According to r2SCAN meta-GGA, Li2PdH4 (I4/mmm) has an energy above hull (E_hull) of 13 meV atom⁻¹, an E_coh per atom of 2.71 eV per atom and a density ρ of 3.14 g/cm3. According to r2SCAN meta-GGA, Na2B2S5 (Pnma) has an energy above hull (E_hull) of 0.0 meV atom⁻¹, an E_coh per atom of 4.08 eV per atom and a density ρ of 1.95 g/cm3. At the r2SCAN+rVV10 level, C19H14O2 (P-1) shows an energy above hull (E_hull) of 195 meV atom⁻¹, an E_coh per atom of 5.36 eV per atom and a density ρ of 1.39 g/cm3. At the r2SCAN meta-GGA level, Ba2HfF8 (Cm) shows an energy above hull (E_hull) of 59 meV atom⁻¹, an E_coh per atom of 5.76 eV per atom, a density ρ of 5.92 g/cm3 and a spin-orbit-corrected formation energy per atom of -4.171 eV per atom. At the r2SCAN+rVV10 level, Cs3MoSe3 (C2/m) shows an energy above hull (E_hull) of 18 meV atom⁻¹, an E_coh per atom of 3.47 eV per atom and a density ρ of 4.53 g/cm3. At the r2SCAN meta-GGA level, cubic SrF2 (Fm-3m) shows an energy above hull (E_hull) of 0.0 meV atom⁻¹, an E_coh per atom of 5.42 eV per atom and a density ρ of 4.30 g/cm3. As measured, it has a cohesive energy of 1534 kJ/mol (atomization energy of the solid) and a density of 4.24 g/cm³ (theoretical full density). According to r2SCAN+rVV10, InS (indium monosulfide) (R3m) has an energy above hull (E_hull) of 14 meV atom⁻¹, an E_coh per atom of 3.55 eV per atom and a density ρ of 4.63 g/cm3. Measurements on InS (Pnnm) find a density of 5.18 g/cm³. At the r2SCAN+rVV10 level, K2BaGeSe4 (I-42m) shows an energy above hull (E_hull) of 28 meV atom⁻¹, an E_coh per atom of 3.71 eV per atom and a density ρ of 4.23 g/cm3.